First-principles data

HSE06 predicts that a Cl-on-O substitution in columbite-type MgNb<sub>2</sub>O<sub>6</sub> (8d: 0.08, 0.12, 0.59) (remark: further charges may be stable) has a zero-phonon line (ZPL) for hole capture at q = 0 of 3.82 eV, a Franck–Condon shift for hole capture at charge 0 of 1.06 eV, a mean phonon energy of the q → q + 1 hole-capture transition with q = 0 of 75 meV, a lower-bound estimate of the Huang–Rhys parameter S for hole trapping in charge state 0 of 14.0, a classical barrier for nonradiative hole capture in charge state 0 of 1.80 eV and a PL band maximum ħω_max for radiative capture of a VBM hole in charge state 0 of 2.76 eV.
r2SCAN with HSE06 band edges predicts that an O vacancy in ordered Ga<sub>0.5</sub>Al<sub>1.5</sub>O<sub>3</sub> [R-3] (on the 18f position with (x, y, z) = (0.0, 0.31, 0.13)) (remark: further charges may be stable) has a zero-phonon line (ZPL) for hole capture at q = +1 of 3.60 eV, a Franck–Condon shift for hole capture at charge +1 of 1.54 eV, a mean phonon energy of the q → q + 1 hole-capture transition with q = +1 of 66 meV, a lower-bound estimate of the Huang–Rhys parameter S for hole trapping in charge state +1 of 23.4, a classical barrier for nonradiative hole capture in charge state +1 of 0.69 eV and a PL band maximum ħω_max for radiative capture of a VBM hole in charge state +1 of 2.06 eV.
r2SCAN with HSE06 band edges gives Si vacancy in Ba4MgSi2N6 [Fddd] a zero-phonon line (ZPL) for hole capture at q = +1 of 1.71 eV, a Franck–Condon shift for hole capture at charge +1 of 0.95 eV, a PL band maximum ħω_max for radiative capture of a VBM hole in charge state +1 of 0.76 eV and an emission linewidth at 300 K for hole capture by the +1 charge state of 0.62 eV.
r2SCAN with HSE06 band edges predicts that a F-on-O substitution in Ba<sub>2</sub>SrWO<sub>6</sub> [C2/m] (Wyckoff position 4i (0.28, 0, 0.21)) (remark: further charges may be stable) has a zero-phonon line (ZPL) for hole capture at q = 0 of 3.75 eV, a Franck–Condon shift for hole capture at charge 0 of 0.95 eV, a mean phonon energy of the q → q + 1 hole-capture transition with q = 0 of 81 meV, a lower-bound estimate of the Huang–Rhys parameter S for hole trapping in charge state 0 of 11.8, a classical barrier for nonradiative hole capture in charge state 0 of 2.07 eV and a PL band maximum ħω_max for radiative capture of a VBM hole in charge state 0 of 2.80 eV.